Calculated properties

Within HSE06 + spin-orbit coupling, ScAsS3 (Pnma) is found to have a 900 K intrinsic carrier concentration of 1.4e+16 per cm³.

Within r²SCAN + spin-orbit coupling, Ca2MgAsP (Cmc2_1) is found to have a 900 K intrinsic carrier concentration of 3.2e+15 per cm³.

Within r²SCAN + spin-orbit coupling, Zn2SnGeN4 (I-4) (remark: The undoped crystal's own electrons and holes change the coefficient by 10 μV/K or more up to 10¹⁸ per cm³ at 900 K, and the second set's often at heavier doping and lower temperature too. Those values hang on the gap, and on giving electrons and holes the same relaxation time. r2SCAN usually makes a gap too narrow. HSE06 gives these bands a gap of 2.03 eV) is found to have a 900 K intrinsic carrier concentration of 4.7e+16 per cm³.

AgNbS3 (Cmcm) was studied in r²SCAN + spin-orbit coupling (remark: The undoped crystal's own electrons and holes change the coefficient by 10 μV/K or more up to 10¹⁹ per cm³ at 300 K, up to 10²⁰ at 600 K and up to 10²⁰ at 900 K, and the second set's often at heavier doping and lower temperature too. Those values hang on the overlap, and on giving electrons and holes the same relaxation time. r2SCAN can close a real gap. HSE06 gives these bands a gap of 0.29 eV), where its 300 K intrinsic carrier concentration equals 2.8e+19 per cm³, its 600 K intrinsic carrier concentration equals 5.1e+19 per cm³ and its 900 K intrinsic carrier concentration equals 8.5e+19 per cm³.

Within r²SCAN + spin-orbit coupling, delta-GaSe (P6_3mc) is found to have a 900 K intrinsic carrier concentration of 8.6e+15 per cm³.

Within HSE06 + spin-orbit coupling, Zn2Si2SbAs3 (C2) is found to have a 900 K intrinsic carrier concentration of 9.3e+15 per cm³.

TiRuSi (Pnma) was studied in r²SCAN + spin-orbit coupling (remark: The undoped crystal's own electrons and holes change the coefficient by 10 μV/K or more up to 10²¹ per cm³ at 300 K, up to 10²¹ at 600 K and up to 10²¹ at 900 K, and the second set's often at heavier doping and lower temperature too. Those values, of which some even have their sign reversed, hang on the overlap, and on giving electrons and holes the same relaxation time. HSE06 gives these bands no gap), where its 300 K intrinsic carrier concentration equals 6.2e+20 per cm³, its 600 K intrinsic carrier concentration equals 8.2e+20 per cm³ and its 900 K intrinsic carrier concentration equals 1.2e+21 per cm³.

Ba2Ge (Pnma) was studied in HSE06 + spin-orbit coupling, where its 300 K intrinsic carrier concentration equals 1.3e+16 per cm³, its 600 K intrinsic carrier concentration equals 1e+18 per cm³ and its 900 K intrinsic carrier concentration equals 7.1e+18 per cm³.

Within r²SCAN + spin-orbit coupling, Re2SbO6 (C2/c) (remark: The undoped crystal's own electrons and holes change the coefficient by 10 μV/K or more up to 10²¹ per cm³ at 300 K, up to 10²¹ at 600 K and up to 10²¹ at 900 K, and the second set's often at heavier doping and lower temperature too. Those values, of which some even have their sign reversed, hang on the overlap, and on giving electrons and holes the same relaxation time. r2SCAN can close a real gap. HSE06 gives these bands no gap) is found to have a 300 K intrinsic carrier concentration of 1.9e+21 per cm³, a 600 K intrinsic carrier concentration of 2e+21 per cm³ and a 900 K intrinsic carrier concentration of 2.1e+21 per cm³.

YCuMgSe3 (P2_1/m) was studied in HSE06 + spin-orbit coupling, where its 900 K intrinsic carrier concentration equals 5.4e+15 per cm³.

AgCdInS3 (Cm) was studied in r²SCAN + spin-orbit coupling (remark: The undoped crystal's own electrons and holes change the coefficient by 10 μV/K or more up to 10¹⁸ per cm³ at 600 K and up to 10¹⁹ at 900 K, and the second set's often at heavier doping and lower temperature too. Those values, of which some even have their sign reversed, hang on the gap, and on giving electrons and holes the same relaxation time. r2SCAN usually makes a gap too narrow. HSE06 gives these bands a gap of 1.25 eV), where its 600 K intrinsic carrier concentration equals 9.3e+16 per cm³ and its 900 K intrinsic carrier concentration equals 1.2e+18 per cm³.

Within HSE06 + spin-orbit coupling, SiTe2 (P2_1/c) is found to have a 600 K intrinsic carrier concentration of 5e+14 per cm³ and a 900 K intrinsic carrier concentration of 5.1e+16 per cm³.

Within HSE06 + spin-orbit coupling, MgZn2P2 (P-3m1) is found to have a 600 K intrinsic carrier concentration of 5.4e+14 per cm³ and a 900 K intrinsic carrier concentration of 5.6e+16 per cm³.